Simulation summary

r²SCAN gives GaZrHf (Fmmm, no. 69) a distance to the convex hull of 3 meV per atom, a cohesion energy of 5.46 eV per atom, a total density of states (TDOS) at E$_{F}$ of 0.82 per eV per atom, a bare Sommerfeld coefficient of 5.79 mJ/(mol K²), a volumetric mass density of 9.43 g/cm³ and a DFT+SOC formation energy of -0.499 eV per atom. r²SCAN gives GaInSr$_{2}$ (P4/mmm, no. 123) a distance to the convex hull of 68 meV per atom, a cohesion energy of 2.67 eV per atom, a total density of states (TDOS) at E$_{F}$ of 0.31 per eV per atom, a bare Sommerfeld coefficient of 2.92 mJ/(mol K²) and a volumetric mass density of 4.74 g/cm³. r²SCAN gives AuTcPu$_{2}$ (P4/mmm, no. 123) a distance to the convex hull of 39 meV per atom, a cohesion energy of 4.34 eV per atom, a total density of states (TDOS) at E$_{F}$ of 1.27 per eV per atom, a bare Sommerfeld coefficient of 11.96 mJ/(mol K²), a volumetric mass density of 15.14 g/cm³ and a DFT+SOC formation energy of -0.300 eV per atom. r²SCAN gives Zr$_{2}$SbAs (P6$_{3}$/mmc, no. 194) a distance to the convex hull of 0.0 meV per atom, a cohesion energy of 5.34 eV per atom, a total density of states (TDOS) at E$_{F}$ of 0.28 per eV per atom, a bare Sommerfeld coefficient of 2.64 mJ/(mol K²), a volumetric mass density of 7.03 g/cm³ and a DFT+SOC formation energy of -1.139 eV per atom. r²SCAN gives Zn$_{8}$Cu$_{4}$Sc (I4/mmm, no. 139) a distance to the convex hull of 0.0 meV per atom, a cohesion energy of 2.61 eV per atom, a total density of states (TDOS) at E$_{F}$ of 0.40 per eV per atom, a bare Sommerfeld coefficient of 12.3 mJ/(mol K²) and a volumetric mass density of 7.61 g/cm³. r²SCAN gives MnAu4Sn (P4/mmm) a distance to the convex hull of 59 meV per atom, a cohesion energy of 3.51 eV per atom, a total density of states (TDOS) at E$_{F}$ of 0.30 per eV per atom, a bare Sommerfeld coefficient of 4.20 mJ/(mol K²), a volumetric mass density of 14.43 g/cm³ and a DFT+SOC formation energy of -0.143 eV per atom. r²SCAN gives Ni$_{3}$Ti (P6$_{3}$/mmc, no. 194) a distance to the convex hull of 15 meV per atom, a cohesion energy of 5.11 eV per atom, a total density of states (TDOS) at E$_{F}$ of 0.28 per eV per atom, a bare Sommerfeld coefficient of 2.60 mJ/(mol K²) and a volumetric mass density of 8.16 g/cm³. r²SCAN gives La4Pt3Au (Pmm2) a distance to the convex hull of 5 meV per atom, a cohesion energy of 5.70 eV per atom, a total density of states (TDOS) at E$_{F}$ of 0.78 per eV per atom, a bare Sommerfeld coefficient of 14.72 mJ/(mol K²), a volumetric mass density of 10.73 g/cm³ and a DFT+SOC formation energy of -1.156 eV per atom.